Computed values

Compound  Symmetry  System  Method  Remark  Result
Ag7Au3In2  Cmmm  -  r2SCAN  -  principal component of the electric field gradient at the indium site -11.5 ×10²¹ V/m²; EFG asymmetry (In) 0.28; magnitude of CQ(In) 214 MHz; highest zero-field quadrupole resonance frequency of the In nuclei 35.4 MHz
BaCaTiF7  P21/c, monoclinic  -  r²SCAN+U  -  principal component of the electric field gradient at the barium site 7.01 ×10²¹ V/m²; EFG asymmetry (Ba) 0.88; magnitude of CQ(Ba) 40.0 MHz; highest zero-field quadrupole resonance frequency of the Ba nuclei 22.4 MHz; principal component of the electric field gradient at the calcium site 2.00 ×10²¹ V/m²; EFG asymmetry (Ca) 0.47
MnTiO3  C2/m  -  r²SCAN+U  -  E(VB) − E(VB−1) in the spin channel of the valence-band maximum 0.04 eV
BaGaGe  P-6m2, hexagonal  -  r2SCAN  -  real part of the dielectric function at 633 nm 11; ε2 at 633 nm 13
VCr5Mn6  Cmmm  -  r2SCAN  -  average volume per atom 14.0 Å3/atom
α-mercurous molybdate  -  at 600 K  r²SCAN+rVV10  -  third-order force as a percentage of the second-order force for classical thermal displacements 22; 4ph percentage of the scattering rate of heat-carrying modes 29; coherences' conductivity κC as a percentage of total lattice thermal conductivity 25
CuPt-ordered GaAlAs2  -  -  r2SCAN  -  Al rms vibrational amplitude per axis at 0 K 5.1 pm; Al rms vibrational amplitude per axis at 300 K 9.1 pm; Ga rms vibrational amplitude per axis at 0 K 4.3 pm; Ga rms vibrational amplitude per axis at 300 K 9.2 pm; As rms vibrational amplitude per axis at 0 K 4.0 pm; As rms vibrational amplitude per axis at 300 K 8.5 pm
AuAlS2  P42/m, tetragonal  -  r2SCAN  -  E_form -0.80 eV atom⁻¹
In3AlAs3P  R3m, rhombohedral  -  r2SCAN  -  theoretical density 4.944 g/cm^3; mean NN distance 2.533 Å; cell parameter a 4.206 Å; lattice constant c 41.25 Å; average distance from the P site to its 4 nearest neighbors 2.518 Å
Cu4ScInAl2S4Se4  C2  -1% biaxial strain in the (100) plane  r2SCAN  -  cell parameter a 7.937 Å; b-axis lattice constant 11.04 Å; lattice constant c 7.678 Å; theoretical density 4.503 g/cm^3; mean NN distance 2.329 Å; min. Al–1NN distance 2.264 Å
Na4La3YTe8  R-3m, rhombohedral  -  r²SCAN+rVV10  -  principal component of the electric field gradient at the lanthanum site 1.59 ×10²¹ V/m²; EFG asymmetry (La) 0.10; magnitude of CQ(La) 7.93 MHz; highest zero-field quadrupole resonance frequency of the La nuclei 1.70 MHz; principal component of the electric field gradient at the yttrium site 0.00 ×10²¹ V/m²
hexagonal mercuric oxide  -  +2% uniaxial strain along [11-20]  HSE06+D3  doubtful  mh* (harmonic average over directions) 1.607 m0
Li2TlAgCl6  R3  -  r2SCAN  -  principal component of the electric field gradient at the thallium site 1.65 ×10²¹ V/m²; EFG asymmetry (Tl) 0.00; principal component of the electric field gradient at the silver site 2.01 ×10²¹ V/m²; EFG asymmetry (Ag) 0.00
Ba2LuO4  I4/mmm  -  r2SCAN  -  total magnetic moment per atom 0.14 μ_B/atom
Na2BeGeS4  I-4, tetragonal  -  r2SCAN  -  conduction-band effective mass 2.10 m0
BeSO4·4H2O  I-4c2, tetragonal  -  r²SCAN + spin-orbit coupling  -  spin-orbit-induced spin splitting in the valence band 0.00 meV; spin splitting of the conduction band 0.00 meV
TlAg2RhF8  P2/m, monoclinic  -  HSE06  -  computed Eg^dir 1.69 eV; computed band gap with SOC 1.68 eV; computed min. direct gap (incl. SOC) 1.68 eV
MgCoO2  P21/m, monoclinic  -  r²SCAN+U  -  average volume per atom 9.5 Å3/atom
BeMnS2  I-42d  at 4.5 GPa  r2SCAN  doubtful: two programs disagree under PBEsol  conduction-band effective mass 1.60 m0
Mg2Zn3Se5  R3m, rhombohedral  -  PBEsol  -  C33 103.3 GPa; C44 16.05 GPa; Voigt-Reuss-Hill Poisson ratio ν_VRH 0.336; speed of sound (longitudinal, polycrystalline) 4.354 km s⁻¹; polycrystalline transverse sound velocity 2.165 km s⁻¹; θD^el 251.4 K
LaMgCuGe2  I-4m2  -  r2SCAN  metallic, and in good metals electrons carry most of the heat  Pugh's ratio B/G 1.82; longitudinal elastic wave velocity (vl) 4.70 km s⁻¹; transverse sound velocity 2.65 km s⁻¹; mean sound speed 2.95 km s⁻¹; Debye temp. 323 K; amorphous limit of the lattice thermal conductivity 0.75 W/mK
Zr5O2N  C2/c  -  r2SCAN  -  modulus of rigidity (G) 110 GPa; elastic modulus 275 GPa
NaPb2MnBr8  P2/m  -  r²SCAN+U+rVV10  -  barycentre of the filled part of the Br 4p band referenced to the Fermi energy -1.76 eV
RbAuBr2Cl  I4/mmm, tetragonal  -  r²SCAN+rVV10 shifted to the HSE06 gap  -  optical absorption edge at 10 μm⁻¹ (direct transitions only) 0.71 eV; ideal solar conversion efficiency of a 0.5 micron thick PV cell without phonon-assisted absorption 18.2 %